With r2SCAN meta-GGA, we obtain for CaSnN2 (R-3m) a density-of-states mass of the electrons of 0.209 mₑ, an electron mass in the lightest direction of 0.209 mₑ, an electron mass in the heaviest direction of 0.232 mₑ, a least vertical distance from the electrons' band to the next, near its edge of 2.30 eV, a density-of-states mass of the holes of 4.035 mₑ and a hole mass in the lightest direction of 0.745 mₑ.
With r2SCAN+rVV10, we obtain for LiSbS2 (Pna21) a density-of-states mass of the electrons of 1.79 mₑ, an electron mass in the lightest direction of 0.26 mₑ, an electron mass in the heaviest direction of 3.09 mₑ, an electrons' distance to the next band at their edge of 0.02 eV, a density-of-states mass of the holes of 0.52 mₑ and a hole mass in the lightest direction of 0.11 mₑ.
With r2SCAN meta-GGA, we obtain for NaCuO2 (C2/m) a density-of-states mass of the electrons of 2.032 mₑ, an electron mass in the lightest direction of 0.521 mₑ, an electron mass in the heaviest direction of 5.829 mₑ, an electrons' distance to the next band at their edge of 5.00 eV, a density-of-states mass of the holes of 5.511 mₑ and a hole mass in the lightest direction of 1.792 mₑ.
Calculations on orthorhombic Ca3AsN with r2SCAN meta-GGA yield a density-of-states mass of the electrons of 0.58 mₑ, an electron mass in the lightest direction of 0.32 mₑ, an electron mass in the heaviest direction of 0.59 mₑ, an electrons' distance to the next band at their edge of 0.03 eV, a density-of-states mass of the holes of 0.62 mₑ and a hole mass in the lightest direction of 0.45 mₑ.
With r2SCAN+rVV10, we obtain for BaIn2Br4 (Pmmn) a density-of-states mass of the electrons of 1.07 mₑ, an electron mass in the lightest direction of 0.23 mₑ, an electrons' distance to the next band at their edge of 0.46 eV, a density-of-states mass of the holes of 1.12 mₑ, a hole mass in the lightest direction of 0.21 mₑ and a hole mass in the heaviest direction of 27.28 mₑ.
Calculations on MgIn2Si2O8 (P21/c) with r2SCAN meta-GGA yield a density-of-states mass of the electrons of 0.39 mₑ, an electron mass in the lightest direction of 0.37 mₑ, an electron mass in the heaviest direction of 0.45 mₑ, an electrons' distance to the next band at their edge of 1.79 eV, a density-of-states mass of the holes of 16.75 mₑ and a hole mass in the lightest direction of 2.98 mₑ.
Calculations on NaCdAs (Pca21) with r2SCAN meta-GGA yield a density-of-states mass of the electrons of 0.11 mₑ, an electron mass in the lightest direction of 0.09 mₑ, an electron mass in the heaviest direction of 0.14 mₑ, an electrons' distance to the next band at their edge of 0.55 eV, a density-of-states mass of the holes of 0.74 mₑ and a hole mass in the lightest direction of 0.30 mₑ.
Calculations on LiReO4 (P-421m) with r2SCAN meta-GGA yield a density-of-states mass of the electrons of 12.38 mₑ, an electron mass in the lightest direction of 2.76 mₑ, an electron mass in the heaviest direction of 36.95 mₑ, an electrons' distance to the next band at their edge of 0.09 eV, a density-of-states mass of the holes of 2.40 mₑ and a hole mass in the lightest direction of 1.57 mₑ.
Calculations on CrSBr (Pmmn) with r2SCAN+rVV10 yield a density-of-states mass of the electrons of 3.46 mₑ, an electron mass in the lightest direction of 0.23 mₑ, an electron mass in the heaviest direction of 33.3 mₑ, an electrons' distance to the next band at their edge of 0.00 eV, a density-of-states mass of the holes of 0.87 mₑ and a hole mass in the lightest direction of 0.50 mₑ.
Calculations on BaSrYH7 (Cm) with r2SCAN+rVV10 yield a density-of-states mass of the electrons of 1.45 mₑ, an electron mass in the lightest direction of 0.48 mₑ, an electron mass in the heaviest direction of 2.16 mₑ, an electrons' distance to the next band at their edge of 1.92 eV, a density-of-states mass of the holes of 0.33 mₑ and a hole mass in the lightest direction of 0.30 mₑ.
Calculations on Ta2Ni3S8 (Pbam) with r2SCAN meta-GGA yield a density-of-states mass of the electrons of 1.97 mₑ, an electron mass in the lightest direction of 0.31 mₑ, an electron mass in the heaviest direction of 3.66 mₑ, an electrons' distance to the next band at their edge of 0.12 eV, a density-of-states mass of the holes of 4.50 mₑ and a hole mass in the lightest direction of 2.43 mₑ.
Calculations on PbSnI4 (P2/m) with r2SCAN meta-GGA yield a density-of-states mass of the electrons of 0.43 mₑ, an electron mass in the lightest direction of 0.27 mₑ, an electron mass in the heaviest direction of 1.39 mₑ, an electrons' distance to the next band at their edge of 0.71 eV, a density-of-states mass of the holes of 1.22 mₑ and a hole mass in the lightest direction of 0.68 mₑ.
With r2SCAN meta-GGA, we obtain for mackinawite (FeS) a density-of-states mass of the electrons of 3.535 mₑ, an electron mass in the lightest direction of 1.525 mₑ, an electron mass in the heaviest direction of 2.905 mₑ, an electrons' distance to the next band at their edge of 0.38 eV, a density-of-states mass of the holes of 3.106 mₑ and a hole mass in the lightest direction of 1.227 mₑ.
With r2SCAN+rVV10, we obtain for Ca3GeS4 (R3m) a density-of-states mass of the electrons of 0.25 mₑ, an electron mass in the lightest direction of 0.18 mₑ, an electron mass in the heaviest direction of 0.33 mₑ, an electrons' distance to the next band at their edge of 0.45 eV, a density-of-states mass of the holes of 0.21 mₑ and a hole mass in the lightest direction of 0.18 mₑ.
With r2SCAN+rVV10, we obtain for MgZn2F6 (P-31m) a density-of-states mass of the electrons of 0.50 mₑ, an electron mass in the lightest direction of 0.49 mₑ, an electron mass in the heaviest direction of 0.54 mₑ, a density-of-states mass of the holes of 4.83 mₑ, a hole mass in the lightest direction of 2.57 mₑ and a hole mass in the heaviest direction of 5.66 mₑ.
With r2SCAN+rVV10, we obtain for Ra3SnS4 (Cmc21) a density-of-states mass of the electrons of 1.65 mₑ, an electron mass in the lightest direction of 0.66 mₑ, an electron mass in the heaviest direction of 1.16 mₑ, an electrons' distance to the next band at their edge of 0.01 eV, a density-of-states mass of the holes of 0.97 mₑ and a hole mass in the lightest direction of 0.61 mₑ.